{"compound": "RbLiZrSe₃", "space_group": "P2₁/m", "method": "r2SCAN+rVV10", "nearest neighbours (Li–Se) [Å]": 2.49, "nearest neighbours (Zr–Se) [Å]": 2.60, "nearest neighbours (Rb–Se) [Å]": 3.41}
{"compound": "Ta₂PtAl₃", "space_group": "R3̄m", "system": "on the lattice of Ta2CoAl3", "method": "DFT (r2SCAN)", "phonon-limited resistivity at 300 K [μΩ cm]": 14.7}
{"compound": "amorphous B₀.₅₇Mg₀.₃₁Si₀.₁₂O₁.₄₁", "method": "r2SCAN+rVV10", "remark": "a learned potential made the glass", "density [g/cm³]": 2.364, "Young's modulus [GPa]": 63.406, "mean coordination of the cations": 3.734, "mean bond length [Å]": 1.668, "formation energy [eV/atom]": -2.716}
{"compound": "La₃TeO₇", "space_group": "Cmcm", "method": "DFT (r2SCAN)", "electrons per atom (filled shells, Te 5p)": 1.5, "band centre from the Fermi level (filled shells, Te 5p) [eV]": -7.07, "electrons per atom (filled shells, O 2p)": 4.8, "band centre from the Fermi level (filled shells, O 2p) [eV]": -4.08}
{"compound": "NaO₂F₂", "space_group": "C2/m", "method": "hybrid DFT (HSE06)", "lowest optical phonon at the zone centre (negative if imaginary) [cm⁻¹]": -56.71}
{"compound": "Bi₃SnSe₆", "space_group": "P2₁/m", "method": "r2SCAN+rVV10", "nearest neighbours (Sn–Se) [Å]": 2.68, "nearest neighbours (Bi–Se) [Å]": 2.74}
{"compound": "BiSc3Te2", "space_group": "R-3m", "method": "DFT (r2SCAN)", "mean linear thermal expansion at 300 K in the full quasi-harmonic approximation by r2SCAN [10⁻⁶/K]": 13.4, "share of the positive part of the expansion at 300 K that modes with a negative Grüneisen parameter cancel, by r2SCAN [%]": 0.00}
{"compound": "IrPdB", "space_group": "P2₁/m", "method": "DFT (r2SCAN)", "states at the Fermi level [per eV per atom]": 0.32}
{"compound": "Cs₅(AsO₄)F₂", "space_group": "Amm2", "method": "hybrid DFT (HSE06)", "calculated band gap [eV]": 5.00}
{"compound": "LiPoO₂Br", "space_group": "P2₁/m", "method": "DFT (r2SCAN)", "field gradient Vzz (Li) [×10²¹ V/m²]": 0.21, "field gradient's asymmetry (Li)": 0.08, "quadrupole coupling size (Li) [MHz]": 0.204, "highest NQR line (Li) [MHz]": 0.102, "field gradient Vzz (Po) [×10²¹ V/m²]": -93.3, "field gradient's asymmetry (Po)": 0.25}
{"compound": "amorphous Te₀.₆₂Si₀.₂₈Ge₀.₁", "method": "r2SCAN+rVV10", "remark": "a learned potential made the glass", "density [g/cm³]": 4.491, "Young's modulus [GPa]": 19.267, "mean coordination": 2.750, "mean bond length [Å]": 2.552, "formation energy [eV/atom]": 0.027}
{"compound": "Ba₂Y(CO₃)₂F₃", "space_group": "Pbcn", "system": "N_O, site 8d at 0.2 0.12 0.86", "method": "r2SCAN with HSE06 band edges", "zero phonon line (electron capture at charge 0) [eV]": 4.26, "relaxation energy (electron capture at charge 0) [eV]": 1.39, "mean phonon energy (electron capture at charge 0) [meV]": 88, "lower bound on the Huang Rhys factor (electron capture at charge 0)": 15.8, "classical barrier to nonradiative capture (electron capture at charge 0) [eV]": 1.47, "emission peak if radiative (electron capture at charge 0) [eV]": 2.87}
{"compound": "Fe₂Se₃S", "space_group": "Pmn2₁", "method": "r2SCAN+rVV10", "density [g/cm³]": 6.78, "energy above competing phases [meV/atom]": 21, "cohesive energy [eV/atom]": 3.88}
{"compound": "TiSi2C3", "space_group": "P3m1", "system": "Hf substituting for Ti, 1 in 9", "method": "ωB97X", "calculated widest gap near the Fermi level [eV]": 6.203, "calculated gap between filled and empty levels [eV]": 6.203}
{"compound": "K₂AlTlI₆", "space_group": "R3", "method": "DFT (r2SCAN)", "static dielectric constant": 10.8}
{"compound": "ScNi₄Zn₂", "space_group": "I4/mmm", "method": "DFT (r2SCAN)", "shear modulus [GPa]": 43.2, "Young's modulus [GPa]": 118, "Poisson ratio": 0.37, "density [g/cm³]": 7.67, "hydrostatic bulk modulus [GPa]": 154, "universal anisotropy index": 1.9}
{"compound": "MnNbO4", "space_group": "Pm", "method": "r2SCAN+U", "nearest neighbours (Nb–O) [Å]": 1.85, "nearest neighbours (Mn–O) [Å]": 1.91}
{"compound": "Hf₄TiPd", "space_group": "P4/mmm", "method": "DFT (r2SCAN)", "plasma frequency [eV]": 3.16, "rms Fermi velocity [×10⁵ m/s]": 2.64, "resistivity times mean free path [×10⁻¹⁶ Ω m²]": 14.8, "lowest plasma frequency [eV]": 2.81, "highest plasma frequency [eV]": 3.33, "resistivity times mean free path along best axis [×10⁻¹⁶ Ω m²]": 13.1}
{"compound": "zinc selenide", "space_group": "R3m", "system": "holes", "method": "r2SCAN with spin–orbit coupling", "highest power factor over relaxation time (300 K) [×10¹⁰ W/(m K² s)]": 6.0, "highest power factor over relaxation time (600 K) [×10¹⁰ W/(m K² s)]": 16, "highest power factor over relaxation time (900 K) [×10¹⁰ W/(m K² s)]": 32}
{"compound": "SrFe(SeO₄)₂", "space_group": "P1̄", "method": "r2SCAN+U", "calculated band gap [eV]": 2.06}
{"compound": "BaBi₂O₄", "space_group": "C2/m", "system": "Ni_Bi, site 4i at 0.43 0 0.74, in the growth that favours it most", "method": "r2SCAN+rVV10 with HSE06 band edges", "formation energy with Fermi level at valence band top (charge 0) [eV]": 1.53, "formation energy with Fermi level at valence band top (charge -1) [eV]": 3.55, "formation energy with Fermi level at valence band top (charge -2) [eV]": 7.48}
{"compound": "GdAsO", "space_group": "Imm2", "method": "DFT (r2SCAN)", "nearest neighbours (Gd–O) [Å]": 2.28, "nearest neighbours (As–As) [Å]": 2.56}
{"compound": "Al₆WO₁₂", "space_group": "R3̄", "method": "DFT (r2SCAN)", "remark": "without LO-TO splitting", "highest zone-center phonon frequency [cm-1]": 900}
{"compound": "Ag₂Al₂TeS₃", "space_group": "C2", "system": "at 300 K", "method": "DFT (r2SCAN)", "lattice thermal conductivity (a) [W/(m K)]": 0.80, "lattice thermal conductivity (b) [W/(m K)]": 0.73, "lattice thermal conductivity (c) [W/(m K)]": 0.81}
{"compound": "Ge₃P₄", "space_group": "P4̄3m", "system": "temperature: 300", "method": "DFT (r2SCAN)", "lattice thermal conductivity along c at 300 K by the Boltzmann equation in r2SCAN [W/(m K)]": 24.60}
{"compound": "Zn₂AuInTe₄", "space_group": "I4̄", "method": "AMSET without the carriers' screening of phonons (r2SCAN's bands fitted to HSE06's, with spin-orbit coupling)", "share of polar phonons in the pure crystal's scattering of holes at 600 K [%]": 94, "ratio of the best axis's peak power factor with holes at 600 K by AMSET to the worst axis's at that doping": 1.0, "peak power factor with holes at 600 K by AMSET along the best axis [μW/(cm K²)]": 17.2, "conductivity with 10¹⁹ holes per cm³ at 600 K by AMSET [S/cm]": 70, "mobility with 10¹⁹ holes per cm³ at 600 K by AMSET [cm²/(V s)]": 43}
{"compound": "W₂MoVTe₈", "space_group": "P3m1", "system": "-1.5% biaxial strain in the (0001) plane", "method": "rev-vdW-DF2", "net magnetic moment [μB/atom]": 0.06}
{"compound": "HfAuMg₂", "space_group": "F4̄3m", "method": "DFT (LDA)", "lowest optical phonon at the zone centre (negative if imaginary) [cm⁻¹]": 92.94}
{"compound": "PZT 75/25", "space_group": "Cm", "system": "V_O, site 2a at 0.2 0 0.1, in the growth that favours it most", "method": "r2SCAN with HSE06 band edges", "remark": "further charges may be stable; The perfect crystal gains by a distortion that a defect or a carrier set off in another calculation, so it is probably unstable at 0 K, and these numbers are for the undistorted form", "formation energy with Fermi level at valence band top (charge +2) [eV]": -3.30, "formation energy with Fermi level at valence band top (charge +1) [eV]": -0.40, "formation energy with Fermi level at valence band top (charge 0) [eV]": 2.30}
{"compound": "Si5Ge3", "space_group": "P-43m", "method": "PET-OMat-S (machine-learned potential)", "energy of mixing from Ge and Si in the Fd-3m structure [meV/atom]": 21.29}
{"compound": "AgAl₃As₂Se₂", "space_group": "P4̄m2", "method": "DFT (r2SCAN)", "refractive indices for light polarised (across c)": 2.649, "refractive indices for light polarised (along c)": 2.671}
{"compound": "ScTa3Mn8", "space_group": "Cm", "method": "DFT (r2SCAN)", "states at Fermi level with spin-orbit coupling [per eV per atom]": 0.68, "cohesive energy with spin-orbit coupling [eV/atom]": 4.43}